Within DFT-r2SCAN, rock-salt ZrN (Fm-3m, cubic) is found to have a cell volume V of 96.46 Å³, a number of atoms in the cell of 8 and a volume per atom of 12.06 Å³.
InCuSc2 (P4/mmm, tetragonal) was studied in BLYP, where its cell volume V (Z = 1) equals 82.31 Å³.
HgCs2Rb2P2 (R-3m, rhombohedral) was studied in BLYP, where its cell volume V (hexagonal axes) equals 970.6 Å³ and its number of atoms in the cell equals 21.
Pt3SnO8 (C2/m, monoclinic) was studied in DFT (LDA), where its cell volume V equals 258.0 Å³ and its number of atoms in the cell equals 24.